{"formula": "Si", "case": "carbon–indium complex (C(Si)–In(Si))", "xc": "r2SCAN", "binding energy (positive if they attract) (C_Si(0) + In_Si(-1) → C_Si–In_Si(-1)) [eV]": 0.70}
{"formula": "AlN", "case": "germanium–yttrium complex (Ge(Al)–Y(Al))", "xc": "PBE0", "remark": "the host may rearrange around Ge_Al–Y_Al(-1)", "binding energy (positive if they attract) (Ge_Al(-1) + Y_Al(0) → Ge_Al–Y_Al(-1)) [eV]": 0.37}